Computed values

With r²SCAN, we obtain for Cr3O12Tl2 (space group Pbcn, #60) a CBM effective mass of 2.70 m_0.

With r²SCAN, we obtain for Ag3PSe4 (space group P-43n, #218) (remark: has imaginary modes) a maximum imaginary frequency in the phonon spectrum (given as negative) of -19 1/cm and a maximum phonon frequency of 412 1/cm.

Calculations on AgBi2 (space group P31m) with r2SCAN+D4 yield a net spin moment of 0.00 Bohr magnetons per atom.

With r²SCAN, we obtain for an Al-for-Y substitution in a-Y40O60 (averaged over sites) (remark: the same calculation in HSE06 failed its lab check; a learned potential made the glass) a (+/0) donor level above the valence band of 0.19 eV and a (0/-) acceptor level above the valence band of 3.99 eV.

With r²SCAN, we obtain for ammonium lanthanum sulfate (space group P21/m, #11) an effective mass of holes in a direction inclined at 22° to [101] of 8.9 m_0, a hole effective mass along the b axis of 12 m_0 and an effective mass of holes in a direction inclined at 7° to [10−1] of 16 m_0.

With HSE06, we obtain for a complex of a Be substitutional and a N substitutional in carbon (space group Fd-3m, #227) a complex binding energy (EF at the VBM, positive = bound) of 2.35 eV, a complex binding energy (EF at midgap, positive = bound) of 4.29 eV, a complex binding energy (EF at the CBM, positive = bound) of 1.72 eV and a complex binding energy (neutral defects, positive = bound) of 5.69 eV.

Calculations on YScIrZn (space group F-43m) with r2SCAN-L yield an electronic DOS in a window of about ±0.2 eV centered on the Fermi energy of 0.564 states/eV per atom and a mean carrier speed at the Fermi energy of 5.431 10⁵ m/s.

Calculations on SrAg2MgCl6 (space group R3) with r2SCAN+rVV10 yield an energy offset between the first and second valence bands of 0.00 eV.

With r²SCAN, we obtain for Bi2SbZr4 (space group I-42d, #122) a plasma energy ħω_p of 2.20 eV, a Fermi velocity vF (rms) of 2.74 ×10⁵ m/s, a λ × ρ0 of 29.4 ×10⁻¹⁶ Ω m², a lowest Drude plasma frequency of 2.05 eV, a max. plasma freq. of 2.49 eV and a resistivity scaling figure of merit ρλ for the best axis of 23.5 ×10⁻¹⁶ Ω m².

Calculations on the (001) face of scandium monogermanide (space group Cmcm, #63) with r²SCAN yield a work function of 3.70 eV.

With r2SCAN+rVV10, we obtain for CaInSe2 (space group P4/mmm, #123) a plasma energy ħω_p of 4.40 eV, a Fermi velocity vF (rms) of 8.31 ×10⁵ m/s, a λ × ρ0 of 22.1 ×10⁻¹⁶ Ω m², a lowest Drude plasma frequency of 3.77 eV, a max. plasma freq. of 4.69 eV and a resistivity scaling figure of merit ρλ for the best axis of 20.7 ×10⁻¹⁶ Ω m².

With r2SCAN+D3(BJ), we obtain for BrIMg2Se (space group C2/m, #12) a bulk modulus B of 26 GPa.

Calculations on B2Ir2LaN2Y (space group P4mm, #99) with r²SCAN yield a 5d-projected electron count per Ir site in the occupied bands of 7.9, a centroid of the occupied Ir 5d PDOS (EF = 0) of -3.37 eV, a 2p-projected electron count per B site in the occupied bands of 2.2, a centroid of the occupied B 2p PDOS (EF = 0) of -4.94 eV, a 2p-projected electron count per N site in the occupied bands of 4.0 and a centroid of the occupied N 2p PDOS (EF = 0) of -3.87 eV.

Calculations on the (211) face of half-Heusler GeInLi with r²SCAN yield a specific surface energy of 0.82 J/m^2.

Calculations on CdHg3Se5Zn (space group R3m, #160) with Stillinger-Weber (force field) yield a bulk modulus B of 55 GPa.

Calculations on C6H8BKN4 (space group Cmc21, #36) with r2SCAN and r2SCAN+rVV10 yield a static dielectric constant ε0 of 3.3.

With HSE06, we obtain for Fe3SnGe (space group R-3m) a calculated band gap of 0.00 eV.

Calculations on GeNbNi14 (space group P4/mmm, #123) with r²SCAN yield a volume of 11.1 Å³/atom.

Calculations on O6Pm3Sm (space group R-3, #148) with r²SCAN (remark: 4f levels left out) yield an E above hull of 19 meV/atom and a mass per unit volume of 6.77 g/cm³.

With strained cells' levels (r2SCAN, without spin-orbit coupling), we obtain for N3PTh3 (space group R-3, #148) a hole deformation potential Ξh of 3.2 eV.

With HSE06 with spin–orbit coupling, we obtain for hole carriers in antiperovskite BiCa3N (space group Pm-3m, #221) a Seebeck coefficient S at room temperature and doping concentration 1e+18 cm⁻³ of 311 μV K⁻¹, a Seebeck coefficient S at room temperature and doping concentration 1e+19 cm⁻³ of 136 μV K⁻¹ and a Seebeck coefficient S at room temperature and doping concentration 1e+20 cm⁻³ of 41 μV K⁻¹.

With HSE06, we obtain for TlAgHg2F8 (space group Pmmm) a calculated band gap of 0.28 eV.

Calculations on Ba3YIr2O9 (space group P-3m1) with r²SCAN yield a plasma energy ħω_p of 1.13 eV, a Fermi velocity vF (rms) of 1.88 ×10⁵ m/s, a λ × ρ0 of 79.9 ×10⁻¹⁶ Ω m², a lowest Drude plasma frequency of 0.82 eV, a max. plasma freq. of 1.25 eV and a resistivity scaling figure of merit ρλ for the best axis of 69.5 ×10⁻¹⁶ Ω m².

With r²SCAN, we obtain for RuTa8W2 (space group C2/m, #12) a Re(ε) at 633 nm of -2.3 and an imaginary relative permittivity (2nk) at 633 nm of 27.